Computed values

According to rev-vdW-DF2, CdN₃ (P2₁/c) (at p = 4 GPa) has a V/N of 14 Å^3/atom.